Calculations on LiMoO2 (space group P-1) with AMSET without the carriers' screening of phonons (r2SCAN's bands fitted to HSE06's, with spin-orbit coupling) yield a μe (AMSET, 900 K) of 2 cm2/V·s, a (S²σ)_max (n-type, T = 900 K, AMSET) of 11.4 μW/(cm K²), a Seebeck coefficient calculated with AMSET at 900 K and an electron concentration of 10¹⁹ cm⁻³ of -563 uV/K, a maximum n-type thermoelectric figure of merit at 900 K for an assumed κL of 0.73, an AMSET-calculated n-type mobility at 900 K along the axis with the second-highest mobility of 0.0 cm2/V·s and an intrinsic electron–polar-phonon scattering rate at 900 K of 415.6 per ps.